Calculated properties

[mBJ] IrPTe (P21/c): calculated largest gap near E_F = 1.000 eV, calculated HOMO-LUMO gap = 1.000 eV